r2SCAN meta-GGA predicts that Au$_{12}$Re$_{3}$WTa$_{8}$ (P4mm) has a ρ of 18.58 g/cm3, a formation energy with respect to competing phases of 68 meV atom⁻¹, an atomisation energy per atom of 5.77 eV/atom and a density of states at the Fermi level of 0.42 per eV per atom.

r2SCAN meta-GGA gives MoV$_{2}$Nb (P4/mmm) a CIE L* of 82, a redness (a*) of -3, a CIE b* of 3 and a colour coordinate C* (CIELAB) of 4.

HSE06+D3(BJ) predicts that La2CCl2 (P-3m1) has a V/N of 24.9 Å3/atom.

r2SCAN meta-GGA predicts that MgPd2As (Cmcm) has a bandwidth of hyperbolic dispersion of 0.00 eV and an average imaginary part of the interband relative permittivity (800–2500 nm) of 31.

r2SCAN meta-GGA predicts that Ca$_{4}$SrP$_{8}$ (C2/m) has a valence-band hole effective mass at an angle of 3° to a of 0.53 m0, a m*$_{h}$,b of 0.62 m0 and a hole mass 3° off the ab-plane normal of 2.6 m0.

vdW-DF-cx predicts that Zn$_{2}$AuMg (P4/mmm) (remark: without LO-TO splitting) has a highest-frequency Γ mode without LO–TO splitting of 318 cm^-1.

r2SCAN+rVV10 shifted to the HSE06 gap gives TlPbPO4 (P21/m) a direct absorption onset at α = 1 μm⁻¹ of 4.53 eV, a theoretical onset–gap separation (E$_{onset}$ − E$_{gap}$) of 0.27 eV, a direct absorption onset at α = 10 μm⁻¹ of 4.95 eV, an α$_{direct}$ at λ = 589 nm of 0.00 per μm and a photovoltaic efficiency limit of a 0.5 μm film from direct optical transitions of 0.0 %.

r2SCAN meta-GGA gives IrSb$_{2}$ (P2$_{1}$/c) a slope of the VB edge energy vs. temperature at T = 300 K in a fixed cell of 0.17 meV/K, a VBM ZPR (fixed lattice) of 24 meV and a valence band edge shift at 300 K (fixed lattice) of 60 meV.

HSE06 hybrid DFT predicts that PtSr$_{4}$O$_{6}$ (R$\bar{3}$c) has a theoretical electronic band gap of 3.95 eV.

DFT-LDA predicts that HfScNO$_{2}$ (I2$_{1}$2$_{1}$2$_{1}$) (-1% isotropic strain within the (001) plane) has a theoretical electronic band gap of 2.11 eV.

HSE06 hybrid DFT predicts that AgMnCrCl6 (P-31c) has a magnitude of the largest Mn magnetic moment within atomic spheres of 4.50 μ_B and a magnitude of the largest Cr magnetic moment within atomic spheres of 2.79 μ_B.

r2SCAN meta-GGA predicts that NiNbP (Pnma) has an average Bader volume of Nb of 13.0 Å^3, an average Bader volume of Ni of 10.7 Å^3 and an average Bader volume of P of 14.9 Å^3.

HSE06 with spin–orbit coupling predicts that SnSe$_{5}$ (C2/m) has an intrinsic carrier conc. (T = 600 K) of 3.8e+16 cm^-3 and an intrinsic carrier conc. (T = 900 K) of 9.7e+17 cm^-3.

r2SCAN meta-GGA gives Na4BaPd3F12 (Im-3) an energy above the hull (EAH) of 12 meV atom⁻¹, an atomisation energy per atom of 3.93 eV/atom and a ρ of 4.74 g/cm3.

r2SCAN meta-GGA gives Ru$_{4}$MoSc$_{3}$ (P4/mmm) an average Sc Bader charge of 1.49 e, an average Mo Bader charge of 0.72 e and an average Ru Bader charge of -1.29 e.

r2SCAN meta-GGA gives Au$_{2}$PtMg$_{6}$ (Immm) a d$_{NN}$(Mg–Pt) of 2.68 Å and a d$_{NN}$(Mg–Au) of 2.76 Å.

HSE06 with spin–orbit coupling predicts that p-type conduction in Ti$_{3}$ZrBa$_{4}$O$_{12}$ (I4mm) has a (PF/τ)_max (300 K) of 13 ×10¹⁰ W/(m K² s), a (PF/τ)_max (600 K) of 31 ×10¹⁰ W/(m K² s) and a (PF/τ)_max (900 K) of 47 ×10¹⁰ W/(m K² s).

HSE06 hybrid DFT gives TaHTeSe (R3m) a theoretical minimum direct band gap of 2.44 eV, a theoretical energy gap including spin-orbit interaction of 1.62 eV and a theoretical minimum direct band gap with spin-orbit coupling of 2.30 eV.

r2SCAN meta-GGA gives CuRh$_{2}$Mg$_{3}$Y$_{3}$ (P$\bar{6}$2m) an elastic constant C$_{11}$ of 109 GPa, an elastic constant C$_{12}$ of 57.5 GPa, an elastic constant C$_{13}$ of 65.8 GPa, an elastic constant C$_{33}$ of 106 GPa and an elastic constant C$_{44}$ of 39.3 GPa.

r2SCAN+rVV10 predicts that Bi$_{2}$Cu$_{2}$CeLaSb$_{2}$ (P4mm) has an EFG V$_{zz}$ (La) of 1.12 ×10²¹ V/m², a lanthanum electric field gradient (EFG) asymmetry parameter of 0.00, an absolute value of the nuclear quadrupole coupling constant of lanthanum of 5.56 MHz, a highest La NQR frequency of 1.19 MHz, an EFG V$_{zz}$ (Cu) of -0.43 ×10²¹ V/m² and a copper electric field gradient (EFG) asymmetry parameter of 0.05.

r2SCAN meta-GGA gives Sn$_{2}$Co$_{2}$La$_{2}$C (C2/m) an unscreened free-electron (Drude) plasma energy of 3.21 eV, a smallest principal Drude plasma energy ħω_p of 2.56 eV, a lowest plasmon energy of 13.70 eV, a solar absorptivity of the opaque material of 51 %, a visible transmittance T$_{vis}$ at a film thickness of 10 nm of 29 % and a bandwidth of hyperbolic dispersion of 0.00 eV.

r2SCAN meta-GGA gives Hf2Ni21B6 (Fm-3m) a g(E$_{F}$) of 0.66 per eV per atom.

r2SCAN with spin–orbit coupling gives AgTlS (Pnma) (remark: The undoped crystal's own electrons and holes change the coefficient by 10 μV/K or more up to 10¹⁸ per cm³ at 600 K and up to 10¹⁹ at 900 K, and the second set's often at heavier doping and lower temperature too. Those values, of which some even have their sign reversed, hang on the gap, and on giving electrons and holes the same relaxation time. r2SCAN usually makes a gap too narrow. HSE06 gives these bands a gap of 0.98 eV) a Seebeck coefficient at zero doping and 300 K with 1/τ(E) ∝ DOS(E) of -691 μV K⁻¹, a Seebeck coefficient at zero doping and 600 K with 1/τ(E) ∝ DOS(E) of -403 μV K⁻¹ and a Seebeck coefficient at zero doping and 900 K with 1/τ(E) ∝ DOS(E) of -294 μV K⁻¹.

r2SCAN meta-GGA gives Sn$_{3}$IrNi$_{4}$La$_{2}$ (P$\bar{4}$m2) a V/N of 19.5 Å3/atom.

DFT-LDA gives In$_{5}$Ti$_{3}$ (Cmmm) a density of states N(E) averaged over approximately E$_{F}$ ± 0.2 eV of 0.686 states/eV per atom.

r2SCAN meta-GGA gives PrIr3Al2 (P6/mmm) a second-highest principal plasma energy divided by the highest of 0.46, a solar absorptivity of a planar surface of 36 %, a light transmittance τ$_{v}$ of a layer of thickness 10 nm under daylight illumination of 25 %, a Q$_{LSP}$ (−ε′/ε″) at 633 nm of 0.23, an optical reflectance for 633 nm light of 58 % and an absolute reflectance anisotropy between polarizations at 633 nm of 31 points.

r2SCAN meta-GGA predicts that SrYO$_{4}$B (Pnma) (at a temperature of 300 K) has a frequency below which phonons contribute 50% of κ$_{L}$ in 100 nm grains of 82 cm^-1 and a frequency below which phonons contribute 90% of κ$_{L}$ in 100 nm grains of 244 cm^-1.

HSE06 hybrid DFT gives NpLaN$_{2}$Te (Cmcm) a theoretical minimum direct band gap of 1.16 eV.

r2SCAN meta-GGA predicts that PtPdBaO$_{6}$ (P312) (at a temperature of 600 K) has a median mean free path Λ of thermal energy carriers of 7.5 nm, a thermal-conductivity-weighted median phonon group velocity of 2.3 km/s and a median lifetime of the phonons responsible for heat conduction of 3.7 ps.

r2SCAN+U+rVV10 predicts that brucite-type MnO$_{2}$H$_{2}$ has a barrier height for layer gliding of 11.54 meV/Å^2.

r2SCAN meta-GGA predicts that the Ru$_{3}$YbB$_{2}$ (11$\bar{2}$0) surface (P6/mmm) (outermost layer a half layer of Ru, subsurface YbRuB$_{2}$) has a γ$_{surf}$ of 2.23 J/m2.

r2SCAN meta-GGA predicts that Zn$_{2}$RhBa (R3m) (remark: metallic, and in good metals electrons carry most of the heat) has a carrier thermal conductivity at 300 K according to the Wiedemann–Franz law of 17 W/m·K, a K/μ of 3.04, a longitudinal wave velocity of 3.54 km/s, a transverse speed of sound of 1.69 km/s, an average elastic wave velocity v$_{m}$ of 1.90 km/s, a Debye temperature of 197 K and an amorphous limit of the lattice thermal conductivity of 0.47 W/m·K.